Simulation summary

Q: What does PBEsol+DMFT give for HfNi₂Al₅ (I4/mmm, no. 139)?
A: The electronic heat capacity coefficient is 5.816 mJ/(mol K²).